CuCdGaS3 (Cm), cadmium vacancy / r2SCAN with HSE06 band edges (remark: further charges may be stable) / ε(1−/0) − Ev 0.33 eV / Ec − ε(1−/0) 1.08 eV / ε(2−/1−) − Ev 0.85 eV / Ec − ε(2−/1−) 0.57 eV
BaSr3Ir (101) (P2_1), Sr-terminated, with Sr beneath / r2SCAN+rVV10 / WF 2.6 eV
BiReO4 (Cmcm) / DFT (r2SCAN) / resistivity–mean free path product along the worst axis 673 ×10⁻¹⁶ Ω m²
Mg2ZrO4 (C2/m) / DFT (r2SCAN) / 11 component of the elastic stiffness tensor in Voigt notation 186 GPa / 12 component of the elastic stiffness tensor in Voigt notation 83.5 GPa / 13 component of the elastic stiffness tensor in Voigt notation 110 GPa / 22 component of the elastic stiffness tensor in Voigt notation 266 GPa / 23 component of the elastic stiffness tensor in Voigt notation 97.1 GPa / 33 component of the elastic stiffness tensor in Voigt notation 253 GPa
Cs2AmBr6 (P-3m1) / r2SCAN+rVV10 / electric field gradient Vzz at Cs 0.72 ×10²¹ V/m² / EFG asymmetry parameter η at the Cs site 0.63 / abs(CQ) for Cs 0.060 MHz / highest nuclear quadrupole resonance frequency of cesium 0.012 MHz / electric field gradient Vzz at Br 18.2 ×10²¹ V/m² / EFG asymmetry parameter η at the Br site 0.23
CsRbReS4 (P2_1/m) / hybrid DFT (HSE06) / largest magnitude of the magnetisation integrated over one Re-centred atomic sphere 0.45 μB
RhSi3P2 (P1) / DFT (r2SCAN) / minimum Si–P interatomic distance 2.25 Å / Si–Si nearest-neighbor distance 2.31 Å / minimum Rh–Si interatomic distance 2.35 Å
Zr6N5 (C2/m) / linear response in r2SCAN / λ 0.62
calcium hydrogen difluoride (Fddd) / DFT (r2SCAN) / dimensionless Fröhlich coupling strength for electrons 3.90 / electron polaron binding energy Ep 387 meV / conduction-band polaron mass 1.4 m₀ / Frohlich coupling strength for holes 12.6 / effective longitudinal optical phonon frequency 94 meV
FrFeS2 (C2/c) / r2SCAN+rVV10 / 3d orbital population per Fe atom (occupied states) 6.2 / Fe 3d-band center vs. VBM (occupied states) -3.58 eV / 3p orbital population per S atom (occupied states) 4.9 / S 3p-band center vs. VBM (occupied states) -2.39 eV
Sc12In3Sn (P4/mmm) / DFT (r2SCAN) / mean Bader atomic volume of scandium 16.9 Å^3 / mean Bader atomic volume of indium 40.3 Å^3 / mean Bader atomic volume of tin 41.0 Å^3
Cu2MgO4 (R3m), absolute temperature 300 K / DFT (r2SCAN) / phonon frequency below which 50% of the heat is carried 72 cm-1 / phonon frequency below which 90% of the heat is carried 150 cm-1
triclinic cupric tungstate (P-1) / DFT (PBEsol) / formation energy per atom -1.6 eV/atom; vs experiment: formation enthalpy = -1105 kJ/mol (298 K)
Ag2HgGeTe2S2 (Fmm2) / r2SCAN with spin–orbit coupling (remark: The undoped crystal's own electrons and holes change the coefficient by 10 μV/K or more up to 10¹⁹ per cm³ at 300 K, up to 10²⁰ at 600 K and up to 10²⁰ at 900 K, and the second set's often at heavier doping and lower temperature too. Those values, of which some even have their sign reversed, hang on the overlap, and on giving electrons and holes the same relaxation time. r2SCAN can close a real gap. HSE06 gives these bands a gap of 0.43 eV) / relaxation-time-normalized electrical conductivity of the undoped crystal parallel to the c axis at 300 K 0.51 ×10¹⁸ per Ω m s / relaxation-time-normalized electrical conductivity of the undoped crystal parallel to the c axis at 600 K 1.5 ×10¹⁸ per Ω m s / relaxation-time-normalized electrical conductivity of the undoped crystal parallel to the c axis at 900 K 2.9 ×10¹⁸ per Ω m s
Sr2Cu9Al (Cmmm) / DFT (r2SCAN) / energy width ΔE of the hyperbolic window 0.00 eV / average interband ε₂ between 800 and 2500 nm 33
Cd5Se3Te2 (R3m), -1.5% uniaxial strain along [0001] / DFT (r2SCAN) / mean atomic volume 31 Å^3/atom
Mg2HgZn2Te5 (R3m), at 2 gigapascals / hybrid DFT (HSE06) / lowest zone-center optical phonon frequency (negative if imaginary) 17.46 cm-1
LaY2ScBi4 (P2/m) / r2SCAN+rVV10 / mean atomic volume 31 Å^3/atom
Sr2Ni (C2/m) / r2SCAN+rVV10 / E above hull 110 meV per atom / atomisation energy per atom 2.84 eV/atom / density 3.69 g cm⁻³
Zr3ZnC (Pm-3m) / DFT (PBEsol) / lowest zone-center optical phonon frequency (negative if imaginary) 119.1 cm-1
BeZnSeTe (R3m), +3% uniaxial strain along [1-100] / DFT (PBEsol) (remark: doubtful) / static dielectric constant κ 10
Ti4V9 (R-3m) / DFT (r2SCAN) / resistivity–mean free path product along the worst axis 22.5 ×10⁻¹⁶ Ω m² / current spin polarisation P -16 %
C8H24Cl6N2Re (Fm-3m) / r2SCAN+rVV10 / E above hull 100 meV per atom / atomisation energy per atom 3.86 eV/atom / density 1.71 g cm⁻³ / ΔHf (incl. SOC) -0.361 eV/atom
Rb2HfBr2Cl4 (I4/mmm) / r2SCAN+rVV10 / electric field gradient Vzz at Rb 0.64 ×10²¹ V/m² / EFG asymmetry parameter η at the Rb site 0.00 / abs(CQ) for Rb 2.05 MHz / highest nuclear quadrupole resonance frequency of rubidium 1.03 MHz / electric field gradient Vzz at Hf 10.4 ×10²¹ V/m² / EFG asymmetry parameter η at the Hf site 0.00
CuSi2P3 (Cc) / DFT (r2SCAN) / 3d orbital population per Cu atom (occupied states) 9.7 / Cu 3d-band center vs. VBM (occupied states) -3.08 eV / 3p orbital population per Si atom (occupied states) 2.4 / 3p orbital population per P atom (occupied states) 3.8 / P 3p-band center vs. VBM (occupied states) -4.34 eV
CaBi3O(PO4)3 (P2_1/m) / DFT (r2SCAN) / E above hull 95 meV per atom / atomisation energy per atom 4.97 eV/atom / density 5.54 g cm⁻³ / ΔHf (incl. SOC) -2.090 eV/atom
CrPd14In (P4/mmm) / DFT (r2SCAN) / mean atomic volume 15 Å^3/atom
La3Cu2Zn (Cmmm) / DFT (r2SCAN) / resistivity–mean free path product along the worst axis 15.4 ×10⁻¹⁶ Ω m²
NaZn(OH)3·3H2O (P-1) / r2SCAN+rVV10 shifted to the HSE06 gap / index of refraction at 589 nm along a principal axis tilted 32° from a 1.50 / refractive index n at 54° from [010] (λ = 589 nm) 1.52 / refractive index n at 36° from [010] (λ = 589 nm) 1.53
Ca2Sn3O8 (C2/m), (100) surface, ending in Ca over 4 O / DFT (r2SCAN) / energy of filled surface states above the top of the valence band 0.12 eV / isotropic surface stress f (tensile positive) -1.2 N/m
TiW7 (P4/mmm) / PBEsol with spin–orbit coupling / temperature coefficient of resistivity at 300 K 0.38 % per K / volume resistivity at 77 K 0.70 μΩ cm / resistivity of a 8 nm nanowire along the most favorable of the three axes at 300 K 20 μΩ cm / 300 K current-weighted mean free path of conduction electrons 23 nm / τ_Drude (300 K) 24 fs / electronic thermal conductivity from the Wiedemann–Franz law at 300 K 130 W/m-K
CsAgF3 (I4/mcm), absolute temperature 300 K / DFT (r2SCAN) / median heat-carrier speed in the least thermally conductive direction 1.2 km s⁻¹ / median lifetime of heat-carrying phonons along the direction of lowest thermal conductivity 4.8 ps